DFT results

Ba4ZnGa (space group P4/mmm) by r²SCAN+rVV10 => ε′(633 nm) -4.5, imaginary relative permittivity (2nk) at 633 nm 12
MgZrAuZn (space group #216) by r2SCAN => ε′(633 nm) -1.5, imaginary relative permittivity (2nk) at 633 nm 15
ZnGa3Al12 (space group #123) by r2SCAN => ε′(633 nm) -61, imaginary relative permittivity (2nk) at 633 nm 33
Hf2Rh3 (space group #12) by r2SCAN => ε′(633 nm) 3.9, imaginary relative permittivity (2nk) at 633 nm 22
BaAu4As2 (space group C2/m) by r²SCAN+rVV10 => ε′(633 nm) 6.2, imaginary relative permittivity (2nk) at 633 nm 16
Ba5La3Se8 (space group #166) by r²SCAN+rVV10 => ε′(633 nm) 1.9, imaginary relative permittivity (2nk) at 633 nm 1.1
Sr3Ge3Si (space group #12) by r2SCAN => ε′(633 nm) 8.2, imaginary relative permittivity (2nk) at 633 nm 13
Sr2RhZn3Ge4 (space group #115) by r2SCAN => ε′(633 nm) -3.6, imaginary relative permittivity (2nk) at 633 nm 9.6
Mn3Si (space group I4/mmm) by r2SCAN => ε′(633 nm) 6.7, imaginary relative permittivity (2nk) at 633 nm 24
Mg4Ag3In2 (space group #12) by r2SCAN => ε′(633 nm) -24, imaginary relative permittivity (2nk) at 633 nm 18
Sc5TiRh6 (space group #65) by r2SCAN => ε′(633 nm) -3.6, imaginary relative permittivity (2nk) at 633 nm 12
Cu6GaSi (space group #25) by r2SCAN => ε′(633 nm) -8.9, imaginary relative permittivity (2nk) at 633 nm 5.3
La4Mg3Ni2 (space group P2/m) by r2SCAN => ε′(633 nm) -5.2, imaginary relative permittivity (2nk) at 633 nm 19
Sc6PtAs2S3 (space group C2/m) by r2SCAN => ε′(633 nm) 3.0, imaginary relative permittivity (2nk) at 633 nm 7.6
TiPdIn2 (space group #123) by r2SCAN => ε′(633 nm) 1.6, imaginary relative permittivity (2nk) at 633 nm 14
BaCa2Pt (space group Cmcm) by r2SCAN => ε′(633 nm) -6.0, imaginary relative permittivity (2nk) at 633 nm 9.6